* BHfSiZr in #123, at the lattice parameters of HfZrCSi: r²SCAN ρ(300 K) 10 μΩ·cm
* AlCNb2 MAX phase, under uniaxial strain of +3.6% in the [0001] direction: PBEsol ρ(300 K) 16 μΩ·cm; vs measured: unstrained AlCNb2 (P63/mmc): resistivity 29 μΩ cm (300 K)
* NaLaCu2P2 in P-3m1: r²SCAN ρ(300 K) 43 μΩ·cm
* AlB2-type B2Nb, +1% strain along [0001], no Poisson relaxation: r²SCAN ρ(300 K) 11 μΩ·cm; vs measured: unstrained B2Nb (hexagonal, P6/mmm): resistivity 32 μΩ cm